- Ca4AlSi3 [Pmm2]: r²SCAN optical absorption per unit volume of a small spherical particle in water between 400 and 700 nm 14 μm²/μm³, optical absorption per unit volume of a small spherical particle in water between 700 and 1350 nm 5.5 μm²/μm³
- YZr4Ru5 [P4/mmm]: r²SCAN shortest Zr–Ru distance 2.75 Å, shortest Y–Ru distance 2.98 Å